{"compound": "LiSr2ReN4", "space_group": "I-4", "method": "DFT-PBE", "total magnetic moment per atom [μB per atom]": 0.00}
{"compound": "RbAuF2", "space_group": "Pa-3", "method": "DFT-r2SCAN", "total magnetic moment per atom [μB per atom]": 0.00}
{"compound": "Cs4SnSiP4", "space_group": "I222", "method": "DFT-r2SCAN", "total magnetic moment per atom [μB per atom]": 0.00}
{"compound": "Rb2LiGaF6", "space_group": "Fm-3m", "method": "r²SCAN+rVV10", "total magnetic moment per atom [μB per atom]": 0.00}